Ag2MnF6 [#12] | DFT-PBEsol | total spin moment 3.00 μB per formula unit
SrAu2Bi2 [#11] | DFT-PBE | total spin moment 0.00 μB per formula unit
Mn3Co4Al [#229] | DFT-r2SCAN | total spin moment 12.09 μB per formula unit
AgCu2AsTe4 [#121] | r2SCAN+rVV10 | total spin moment 0.00 μB per formula unit
CaMgAl2Si2N6 [#4] | DFT-r2SCAN | total spin moment 0.00 μB per formula unit
B2 TiAl | DFT-r2SCAN | total spin moment 0.00 μB per formula unit
Fe6In5Pb [#71] | SOGGA11 (remark: another spin order may be lower) | total spin moment 11.48 μB per formula unit
NaTeF5 [#62] | r2SCAN+rVV10 | total spin moment 0.00 μB per formula unit
Cd4ZnSe5 [#160] | DFT-HSE06 | total spin moment 0.00 μB per formula unit
La17ScZn17GeSi18 [#25] | DFT-r2SCAN | total spin moment 0.00 μB per formula unit
CaTa2S4 [Imm2] | DFT-r2SCAN | total spin moment 0.00 μB per formula unit
quaternary Heusler MnCoNiSn | AM05 | total spin moment 4.70 μB per formula unit
Mn3AlC [#221] | DFT-PBE (remark: other calculations of this phase find no net moment) | total spin moment 3.84 μB per formula unit
monoclinic MoO2 | DFT-r2SCAN | total spin moment 0.00 μB per formula unit
Mg6Ti9N16 [P2/m] | DFT-r2SCAN | total spin moment 0.00 μB per formula unit
AcMg2Pd2 [#164] | DFT-r2SCAN | total spin moment 0.00 μB per formula unit
LiFeTiO4 [#74] | r2SCAN+U | total spin moment 0.00 μB per formula unit
Cs2GeBr6 [#225] | r2SCAN+rVV10 | total spin moment 0.00 μB per formula unit
anatase HfO2 | DFT-HSE06 | total spin moment 0.00 μB per formula unit
GaOCl [Pca21] | r2SCAN+D4 | total spin moment 0.00 μB per formula unit
NaLi2GaF6 [R3] | DFT-r2SCAN | total spin moment 0.00 μB per formula unit
RuIr [#221] | DFT-PBE (remark: another spin order may be lower) | total spin moment 1.15 μB per formula unit
SrPdSb [#62] | r2SCAN+rVV10 | total spin moment 0.00 μB per formula unit
RuMnCoSi [#216] | WC | total spin moment 4.00 μB per formula unit
Pb3ZnTa2O9 [#8] | DFT-r2SCAN | total spin moment 0.00 μB per formula unit
MnPdO4 [#10] | r2SCAN+U | total spin moment 0.00 μB per formula unit
Na2NiSnO4 [#13] | r2SCAN+U | total spin moment 0.00 μB per formula unit
Ti5Ga2C3 [#166] | DFT-r2SCAN | total spin moment 0.00 μB per formula unit
LiTa2S4 [#187] | DFT-r2SCAN | total spin moment 0.38 μB per formula unit
Heusler LiAg2Sn [#225] | DFT-r2SCAN | total spin moment 0.00 μB per formula unit
TlCoF3 [#123] | DFT (LDA) | total spin moment 0.00 μB per formula unit
SrGeCrNbO6 [#216] | DFT-r2SCAN (remark: another spin order may be lower) | total spin moment 3.0 μB per formula unit